r2SCAN+rVV10 run on CaC2O4 (Pmna) finished: volume = 15 Å³ per atom
r2SCAN+rVV10 run on MnYBa3S6 (R-3c) finished: density = 4.43 g/cm³
r²SCAN run on Sc3SeS2 (Fddd) finished: logarithmic mean energy of the phonons that couple = 17.7 meV, London penetration depth without defects in r2SCAN = 83 nm, coherence length without defects in r2SCAN = 95 nm, spread of the superconducting gap over the Fermi surface in r2SCAN = 44 %, product of λ and the phonons' mean square energy in r2SCAN = 259 meV²
r²SCAN run on (110) AlCo2Mo surface (P4/mmm), 9.5 Å film finished: density of states within about 0.2 eV of the Fermi level = 0.824 states/eV per atom
r²SCAN run on Nb6SnTe (Pm-3) finished: elastic constant (C11) = 325 GPa, elastic constant (C12) = 102 GPa, elastic constant (C44) = 70.2 GPa
r2SCAN+rVV10 run on In20.9Al11.9Ga4.3Si2.4O60.5 glass (remark: a learned potential made the glass) finished: harmonic heat capacity (500 K) = 0.538 J/(g K), harmonic heat capacity (600 K) = 0.559 J/(g K)
HSE06+SOC run on ScAg5F8 (C2), holes (remark: The holes are so heavy that they may hop rather than move in bands, which the calculation assumes) finished: Seebeck coefficient at 900 K (doping 1e+18 per cm³) = 854 μV/K, Seebeck coefficient at 900 K (doping 1e+19 per cm³) = 656 μV/K, Seebeck coefficient at 900 K (doping 1e+20 per cm³) = 458 μV/K, Seebeck coefficient at 900 K (doping 1e+21 per cm³) = 260 μV/K
r2SCAN+U+rVV10 run on AuMnCs2Cl6 (I4/mmm) finished: site moments (Mn) = 4.24 μB, site moments (Au) = -0.36 μB
r2SCAN shifted to the HSE06 gap run on Ca2Te2O7 (Cm) finished: refractive index at long wavelengths = 1.91, electronic permittivity = 3.66, refractive index at 589 nm = 1.96, birefringence at long wavelengths = 0.133, birefringence at 589 nm = 0.154, Abbe number = 28
HSE run on V9S8 (P1) finished: calculated least direct gap = 0.78 eV
HSE run on V6Cu11O26 (P-1) finished: sizes of the largest moments within atomic spheres (Cu) = 0.76 μB, sizes of the largest moments within atomic spheres (O) = 0.16 μB
HSE run on ordered Si0.5Ge0.5 (P3m1) finished: lowest optical phonon at the zone centre (negative if imaginary) = 61.93 cm⁻¹
r2SCAN+rVV10 run on Hg3SnTe2Cl6 (C2/m) finished: mean Bader charge (Hg) = 0.38 e, mean Bader charge (Sn) = 2.13 e, mean Bader charge (Te) = 0.18 e, mean Bader charge (Cl) = -0.61 e
r²SCAN run on niter (potassium nitrate) finished: elastic constant (C44) = 10.6 GPa, elastic constant (C55) = 8.8 GPa, elastic constant (C66) = 7.1 GPa
r²SCAN run on HgBeS2 (I-42d) finished: powder d = 22.8 pm/V, largest d with pump and harmonic polarised alike = 31.1 pm/V, Miller ratio = 0.125 pm/V
r²SCAN run on Zn2PbHgTe4 (C2/m) finished: volume = 27 Å³ per atom